Measurements on the interface of AlAs with GaAs find a valence band offset of 0.55 eV (GaAs's edge is the higher, at Γ point). Measurements on the interface of GaAs with AlAs find a conduction band offset of 0.29 eV (AlAs's edge is the higher, 300 K). At the r²SCAN+rVV10 with HSE06 band edges level, F-43m AlAs(100) on F-43m GaAs(100), fit 2 shows a band offset VBM(film) − VBM(substrate) of -0.613 eV and a band offset CBM(film) − CBM(substrate) of 0.0611 eV.
At the G0W0 from r²SCAN (with r²SCAN's spin-orbit coupling added) level, Sr$_{2}$Ta$_{2}$O$_{7}$ in C2/m shows a calculated lowest direct energy gap at the G0W0 level including spin–orbit interaction of 7.02 eV and a calculated energy of the minimum direct gap above E$_{g}$ in G₀W₀ with SO coupling of 0.21 eV.
According to LDA, VFe$_{3}$ in Pm-3m (remark: doubtful) has a net magnetic moment μ of 0.87 μB per atom.
At the HSE06+SOC level, the In$_{0.125}$Al$_{0.875}$As$_{0.75}$P$_{0.25}$–In$_{x}$Ga$_{1-x}$P (x = 0.5) heterointerface on GaAs(001) shows a band offset CBM(second layer) − CBM(first layer) of 0.042 eV, a band offset VBM(first layer) − VBM(second layer) of -0.065 eV, a calculated energy gap of the first layer of 1.963 eV and a calculated energy gap of the second layer of 1.940 eV.
At the r²SCAN+rVV10 level, C2H10ClFeN6O3S2 in P-1 shows a calculated band-gap energy of 2.21 eV.
At the r²SCAN+rVV10 level, Sr2TeS in P4/mmm shows a shortest Sr–S bond length of 3.19 Å and a shortest Sr–Te bond length of 3.19 Å.
At the r²SCAN+rVV10 level, glassy ZrO$_{2}$/Ta$_{2}$O$_{5}$/Al$_{2}$O$_{3}$-doped HfO$_{2}$ (7.9 mol% ZrO$_{2}$, 6.7 mol% Ta$_{2}$O$_{5}$ and 5.6 mol% Al$_{2}$O$_{3}$) (remark: a learned potential made the glass; this method failed its lab check; its conductivities tend to be low) shows a κ$_{AF}$ at 600 K of 0.986 W/m-K.
At the r2SCAN level, Mo$_{2}$Ga in I4/mmm shows a free-carrier plasma frequency of 5.10 eV, a Fermi velocity v$_{F}$ (rms) of 4.29 ×10⁵ m/s, a ρ$_{0λ}$ product of 9.28 ×10⁻¹⁶ Ω m², a lowest Drude plasma frequency of 4.84 eV, a largest principal value of ω$_{p}$ of 5.58 eV and a resistivity–mean free path product along the best axis of 8.35 ×10⁻¹⁶ Ω m².